DFT results

Mn3InC [Pm-3m]
functional: PET-OMat-S (machine-learned potential)
cell volume (5 atoms): 60.14 Å³

Ag2 Cs1 F7 [C2/c, #15]
functional: DFT (r2SCAN)
cell volume (Z = 4): 709.6 Å³

PtAg [P63/mmc]
functional: DFT (r2SCAN)
cell volume: 64.16 Å³
number of formula units Z: 2

MoSi2-type AlAu2 [I4/mmm, #139]
functional: PET-OMAD-S (machine-learned potential)
cell volume (Z = 2): 96.57 Å³
volume per atom: 16.09 Å³

RuO4 [C2/c]
functional: HSE06+D3
cell volume (Z = 4): 327.6 Å³
volume per atom: 16.38 Å³

Si7 Sn9 [P3m1, #156]
functional: DFT (PBEsol)
cell volume: 442.8 Å³
number of formula units Z: 1

C3 Mo2 Zr2 [R-3m, #166]
functional: DFT (r2SCAN)
cell volume (hexagonal axes): 267.5 Å³
number of formula units Z: 3

K2Na4RaBa2O6 [P-3m1]
functional: r²SCAN+rVV10
cell volume (Z = 1): 275.9 Å³

Br9 Cr2 Li1 Rb3 [P-3m1, #164]
functional: r²SCAN+U+rVV10
cell volume (Z = 1): 427.7 Å³
volume per atom: 28.51 Å³

Be1 Co2 Ti1 [Fm-3m, #225]
functional: DFT (r2SCAN)
cell volume (16 atoms): 170.2 Å³
volume per atom: 10.64 Å³

CrI2 [Cmc21]
functional: r²SCAN+rVV10
cell volume (12 atoms): 400.3 Å³
volume per atom: 33.36 Å³

AlRuO4 [P-421m]
functional: DFT (r2SCAN)
cell volume (Z = 2): 117.4 Å³

Ca24 Co5 Ga1 O36 [P-3, #147]
functional: r²SCAN+U
cell volume: 800.6 Å³
number of formula units Z: 1

Hg1 Mg6 S2 Te8 Zn3 [Cm, #8]
functional: DFT (r2SCAN)
cell volume (40 atoms): 1208 Å³

Al1 Ta1 [P-6m2, #187]
functional: DFT (PBE)
cell volume: 34.58 Å³
number of atoms in the cell: 2

In1 Nb1 S4 [I-4, #82]
functional: PBE+D3(BJ)
cell volume: 308.9 Å³
number of formula units Z: 2

Bi1 Na3 S6 Sm2 [C2/m, #12]
functional: DFT (r2SCAN)
cell volume: 570.5 Å³
number of formula units Z: 2

Na2LiBiF6 [Pmn21]
functional: r²SCAN+rVV10
cell volume: 257.2 Å³
number of formula units Z: 2

Be3 Mg1 O4 [Pm, #6]
functional: MACE-MPA-0 (machine-learned potential)
cell volume: 66.33 Å³
number of formula units Z: 1
volume per atom: 8.291 Å³

Bi1 Nb1 O5 Sr1 [P4/mmm, #123]
functional: DFT (r2SCAN)
cell volume: 257.0 Å³
number of formula units Z: 2
volume per atom: 16.06 Å³

ordered Hf0.5Zr0.5O2 [I-42m, #121]
functional: MACE-MPA-0 (machine-learned potential)
cell volume: 553.8 Å³
number of atoms in the cell: 48

Na2Pd3Se4 [Fmmm]
functional: PBE0
cell volume (36 atoms): 836.8 Å³

Cl1 I1 Sr1 [C2/m, #12]
functional: vdW-DF2
cell volume: 466.4 Å³
number of formula units Z: 4

L12 TiCo3 [Pm-3m, #221]
functional: MEAM (force field)
cell volume: 46.85 Å³
number of formula units Z: 1
volume per atom: 11.71 Å³

B3 Ru2 [P63/mmc, #194]
functional: hybrid DFT (HSE06)
cell volume (Z = 2): 91.85 Å³

Cu1 Pt7 [Fm-3m, #225]
functional: DFT (r2SCAN)
cell volume: 475.6 Å³
number of formula units Z: 4
volume per atom: 14.86 Å³

Hg3 S1 Se2 Te1 Zn1 [Pm, #6]
functional: DFT (PBEsol)
cell volume (8 atoms): 220.0 Å³

Cr1 F6 La1 [Fm-3m, #225]
functional: PBEsol+U
cell volume: 601.0 Å³
number of formula units Z: 4

Bi1 In1 S3 [Pnma, #62]
functional: r²SCAN+rVV10
cell volume (20 atoms): 477.6 Å³

Mg10Mn3O16 [C2/m]
functional: r²SCAN+U
cell volume (Z = 2): 573.0 Å³

Hf4 O15 Pb5 Zr1 [R3c, #161]
functional: DFT (r2SCAN)
cell volume (hexagonal axes, 150 atoms): 2146 Å³

C2 Fe4 Si1 V1 [I4/mcm, #140]
functional: DFT (PBE)
cell volume (Z = 4): 307.8 Å³